Simulation summary

Compound  Symmetry  Case  Theory  Result
Ca3Pd2Zn7  R-3m  -  r²SCAN  E above hull 39 meV/atom; E_coh per atom 2.48 eV atom⁻¹; density of states at the Fermi level 0.48 per eV per atom; Sommerfeld constant without mass enhancement 13.7 mJ/(mol K²); ρ 5.96 g/cm^3
Ti-Ni-Al compound Ti₂NiAl₉  P1̄  -  PBEsol+DMFT  electronic specific heat coefficient Cel/T 13.67 mJ/(mol K²)
Sr2CuO3  Immm  -1.2% biaxial strain in the (001) plane  PBEsol+DMFT  electronic specific heat coefficient Cel/T 2.922 mJ/(mol K²)
Y6CoBiSb  P-6  -  PBEsol+DMFT  electronic specific heat coefficient Cel/T 31.788 mJ/(mol K²)